DFT results

Ru2Rh (space group Cmcm) by r2SCAN meta-GGA -> formation energy relative to the convex hull 7 meV per atom, cohesive energy per atom 6.01 eV atom⁻¹, DOS at E_F 0.83 per eV per atom, γ_band 5.85 mJ/(mol K²), density 12.45 g/cm^3
Pd4GaSn (space group Pnma) by r2SCAN meta-GGA -> formation energy relative to the convex hull 20 meV per atom, cohesive energy per atom 4.32 eV atom⁻¹, DOS at E_F 0.33 per eV per atom, γ_band 4.62 mJ/(mol K²), density 10.6 g/cm^3, formation energy per atom including spin-orbit coupling -0.561 eV atom⁻¹
CrIrO4 (space group Cmmm) by r²SCAN+U -> formation energy relative to the convex hull 0.0 meV per atom, DOS at E_F 0.36 per eV per atom, γ_band 5.10 mJ/(mol K²), density 8.35 g/cm^3, formation energy per atom including spin-orbit coupling -1.611 eV atom⁻¹
NiCo2Pt (space group P3m1) by PBEsol+DMFT -> Sommerfeld coefficient γ 50.92 mJ/(mol K²)
La2Rh7 (space group R-3m) by r2SCAN meta-GGA -> formation energy relative to the convex hull 10 meV per atom, cohesive energy per atom 5.59 eV atom⁻¹, DOS at E_F 0.92 per eV per atom, γ_band 19.44 mJ/(mol K²), density 10.34 g/cm^3
TiRuGa (space group I4mm) by r2SCAN meta-GGA -> formation energy relative to the convex hull 75 meV per atom, cohesive energy per atom 5.19 eV atom⁻¹, DOS at E_F 0.33 per eV per atom, γ_band 2.37 mJ/(mol K²), density 8.31 g/cm^3
Au3Ge (space group Pmmn) by r2SCAN meta-GGA -> formation energy relative to the convex hull 66 meV per atom, cohesive energy per atom 3.47 eV atom⁻¹, DOS at E_F 0.27 per eV per atom, γ_band 2.56 mJ/(mol K²), density 14.82 g/cm^3, formation energy per atom including spin-orbit coupling 0.062 eV atom⁻¹
AgFeO(SeO3) (space group P21/c) by PET-OMat, harmonic, at constant volume, on a structure that the potential relaxed and DFT didn't -> harmonic heat capacity at 298 K by a learned potential 141.4 J/(mol K)
Cu4O3 (space group I41/amd) by r2SCAN meta-GGA -> heat capacity at constant volume (50 K) 36.4 J/(mol K), heat capacity at constant volume (100 K) 72.8 J/(mol K), heat capacity at constant volume (200 K) 115.5 J/(mol K), heat capacity at constant volume (298 K) 139.3 J/(mol K), heat capacity at constant volume (600 K) 163.8 J/(mol K), heat capacity at constant volume (1000 K) 170.8 J/(mol K)
Pd2InGe (space group P21/m) by r2SCAN meta-GGA -> formation energy relative to the convex hull 53 meV per atom, cohesive energy per atom 4.07 eV atom⁻¹, DOS at E_F 0.40 per eV per atom, γ_band 3.80 mJ/(mol K²), density 9.14 g/cm^3
W2TiSi2C5 (space group P3m1) by PBEsol+DMFT -> Sommerfeld coefficient γ 15.07 mJ/(mol K²)
Tb5Tl3 (space group I4/mcm) by r2SCAN meta-GGA (remark: 4f levels left out) -> formation energy relative to the convex hull 33 meV per atom, DOS at E_F 0.61 per eV per atom, γ_band 11.44 mJ/(mol K²), density 10.04 g/cm^3, formation energy per atom including spin-orbit coupling -0.471 eV atom⁻¹
Hf2ZrTa3Cr6 (space group Cmmm) by PBEsol+DMFT -> Sommerfeld coefficient γ 82.20 mJ/(mol K²)
Fe3Pt12Ga (space group P4/mmm) by r2SCAN meta-GGA -> formation energy relative to the convex hull 4 meV per atom, cohesive energy per atom 5.65 eV atom⁻¹, DOS at E_F 0.68 per eV per atom, γ_band 25.6 mJ/(mol K²), density 18.17 g/cm^3, formation energy per atom including spin-orbit coupling -0.316 eV atom⁻¹
SrNi2TeO6 (space group R3) by r²SCAN+U -> heat capacity at constant volume (50 K) 28 J/(mol K), heat capacity at constant volume (100 K) 79 J/(mol K), heat capacity at constant volume (200 K) 153 J/(mol K), heat capacity at constant volume (298 K) 192 J/(mol K), heat capacity at constant volume (600 K) 232 J/(mol K), heat capacity at constant volume (1000 K) 243 J/(mol K)
YRu4Sn6 (space group I-42m) by r2SCAN meta-GGA -> heat capacity at constant volume (50 K) 98 J/(mol K), heat capacity at constant volume (100 K) 190 J/(mol K), heat capacity at constant volume (200 K) 248 J/(mol K), heat capacity at constant volume (298 K) 262 J/(mol K), heat capacity at constant volume (600 K) 271 J/(mol K), heat capacity at constant volume (1000 K) 273 J/(mol K)